Task: estimate the DFT (PBEsol) result for ZrIn3 (space group #139) (-1.2% biaxial strain in the (001) plane).
Answer: softest optical mode frequency at q = 0 (negative if unstable) 78.13 1/cm

Task: estimate the r2SCAN meta-GGA result for CdHgSeTe (space group #6) (-1.6% uniaxial strain along [001]).
Answer: softest optical mode frequency at q = 0 (negative if unstable) 15.84 1/cm

Task: estimate the DFT (PBEsol) result for Ta2Se3 (space group #11) (-1% biaxial strain in the (010) plane).
Answer: softest optical mode frequency at q = 0 (negative if unstable) 80.72 1/cm

Task: estimate the DFT (PBEsol) result for RuFe3Cd4 (space group #123).
Answer: softest optical mode frequency at q = 0 (negative if unstable) 74.93 1/cm

Q: What does r2SCAN meta-GGA give for KIn3As2Te2 (space group #115)?
A: The softest optical mode frequency at q = 0 (negative if unstable) is 16.72 1/cm.

Q: What does HSE06 hybrid DFT give for HfNb2WO10 (space group #99)?
A: The softest optical mode frequency at q = 0 (negative if unstable) is 50.98 1/cm.

Q: What does MACE-MPA-0 (machine-learned potential) give for Ga7As4Sb3 (space group #160)?
A: The softest optical mode frequency at q = 0 (negative if unstable) is 26.27 1/cm.

Q: What does DFT-LDA give for Rb2CaMgAs2 (space group #115)?
A: The softest optical mode frequency at q = 0 (negative if unstable) is 65.90 1/cm.

Task: estimate the PET-OMAD-S+D3(BJ) (machine-learned potential) result for SnC (space group P42/mnm).
Answer: softest optical mode frequency at q = 0 (negative if unstable) 41.83 1/cm

Task: estimate the r2SCAN meta-GGA result for Ag4TiTe4 (space group I-42m) (-4.5% biaxial strain in the (110) plane).
Answer: softest optical mode frequency at q = 0 (negative if unstable) 18.62 1/cm, direction-averaged optical dielectric constant 9.849 and zero-frequency electronic refractive index (directional average) 3.138

Q: What does DFT (PBEsol) give for Cd2HgZn3Se6 (space group P3m1)?
A: The softest optical mode frequency at q = 0 (negative if unstable) is 19.86 1/cm, the average lattice thermal conductivity at 300 K is 2.118 W/m-K, the phonon thermal conductivity κ_ph in the plane normal to c at 300 K is 2.557 W/m-K and the average lattice thermal conductivity of the isotopically pure crystal at 300 K is 2.155 W/m-K.

Q: What does HSE06 hybrid DFT give for Ca2CoO3 (space group #71)?
A: The softest optical mode frequency at q = 0 (negative if unstable) is 160.4 1/cm.

Q: What does r2SCAN meta-GGA give for CsNaIn2O2 (space group #8)?
A: The softest optical mode frequency at q = 0 (negative if unstable) is 54.30 1/cm, the direction-averaged optical dielectric constant is 5.324 and the zero-frequency electronic refractive index (directional average) is 2.308.

Q: What does r2SCAN meta-GGA give for CN (space group #58) (+1% uniaxial strain along [010], other dimensions held)?
A: The softest optical mode frequency at q = 0 (negative if unstable) is 296.3 1/cm.

Q: What does DFT (PBEsol) give for BaAl2GaSi (space group I4mm)?
A: The softest optical mode frequency at q = 0 (negative if unstable) is 104.6 1/cm.

Q: What does DFT-LDA give for Sr2Zr2N5 (space group #123)?
A: The softest optical mode frequency at q = 0 (negative if unstable) is 66.41 1/cm.